Calculated properties

tetragonal Be2Fe5P (I4/mcm), double counting: fixed, kelvin: 1200 | PBEsol+DMFT at 1200 K with a fixed double counting, paramagnetic | Eg (DMFT, paramagnetic) 0.0 eV | DFT+DMFT mass enhancement factor 2.3 | linear specific-heat coefficient γ (DMFT, per f.u.) 101.2 mJ/(mol K²) | largest long-time local moment (z component, paramagnetic DMFT) 1.5 μ_B | maximum instantaneous local moment along a single axis (DMFT) 2.09 μ_B
rhombohedral Re2Ba2O9 (R-3) | a learned potential, which relaxed it where DFT didn't | MLFF-relaxed volume 16.85 Å³ per atom | ΔEf (MLIP-only relaxation) -2.052 eV atom⁻¹ | ML-potential energy above competing phases at the potential's own optimised structure 228 meV/atom
Rb2PtSe2 (Immm) | HSE06 | calculated band gap Eg 2.04 eV
hexagonal GaBaGe (P-6m2) | r2SCAN, from the optical spectrum | ωp,intra 3.83 eV